## NiClF3 (space group P1)
r²SCAN+U+rVV10 results
total magnetic moment per atom: 0.00 μB per atom

## VO2(R)
GGA-PBEsol results
total magnetic moment per atom: 0.33 μB per atom

## Zn2AgTi (space group Fm-3m)
r²SCAN results
total magnetic moment per atom: 0.00 μB per atom

## Mn2Al3Si3O11(OH)3 (space group P21/m)
revTPSS results
remark: in its own antiferromagnetic order
total magnetic moment per atom: 0.00 μB per atom

## CdAg2GeTe4 (space group I-42m)
r²SCAN+rVV10 results
total magnetic moment per atom: 0.00 μB per atom

## Nb2Pd3Se8 (space group Pbam)
r²SCAN+rVV10 results
total magnetic moment per atom: 0.00 μB per atom

## RuCo (space group Pmma)
DFT-LDA results
total magnetic moment per atom: 0.21 μB per atom

## WLiNa3O5 (space group P-1)
r²SCAN results
total magnetic moment per atom: 0.00 μB per atom